DFT-LDA predicts that tetragonal Al1 Cr2 Mn3 (P4/mmm) has a unit cell volume of 64.85 Å³ and a number of formula units Z of 1.
r2SCAN-L predicts that hexagonal Nb5 Ta1 (P6̄2m) has a unit cell volume (6 atoms) of 111.9 Å³.